Computed values

[r2SCAN+rVV10] RbKPdSe2 (Imm2): modulus of the potassium nuclear quadrupole coupling e²Qq/h = 2.13 MHz, frequency of the uppermost K NQR line = 1.12 MHz, EFG tensor eigenvalue Vzz for Se = -21.2 ×10²¹ V/m², selenium electric field gradient (EFG) asymmetry parameter = 0.18
[r²SCAN] Sr2PtHfO6 (C2/m): cell volume per atom = 12.9 Å³ per atom
[HSE06] Cu0.25Ag0.75CrSe2 (R3m), random solid solution: computed electronic band gap = 1.05 eV
[r2SCAN+rVV10] Fr2RbTlCl6 (Fm-3m): frequency of the uppermost Cl NQR line = 11.7 MHz
[HSE06] W2O3(PO4)2 (Pnma), Ta on W's site, site 4c at 0.2 0.25 0.6: (2+/+) thermodynamic transition level above the valence band edge = 1.08 eV, (2+/+) thermodynamic transition level below the conduction band edge = 2.88 eV, (+/0) thermodynamic transition level above the valence band edge = 1.37 eV, (+/0) thermodynamic transition level below the conduction band edge = 2.58 eV, (0/-) thermodynamic transition level above the valence band edge = 1.73 eV, (0/-) thermodynamic transition level below the conduction band edge = 2.23 eV
[r²SCAN] SrBe(OH)4 (I41/acd): relative change in cell parameter a (%) for a relative volume change of 1% = 0.41, axial strain εc (%) at a volume strain of 1% = 0.19
[PBEsol] W2RhC (P63/mmc): formation energy from the elements = -0.03 eV per atom
[r²SCAN] Ba2PdAu3Al4 (P-4m2) (remark: metallic, and in good metals electrons carry most of the heat): bulk modulus divided by modulus of rigidity = 3.37, longitudinal sound velocity vL = 3.49 km/s, transverse sound velocity = 1.61 km/s, Debye sound velocity vD = 1.81 km/s, TD = 192 K, amorphous limit of the lattice thermal conductivity = 0.47 W m-1 K-1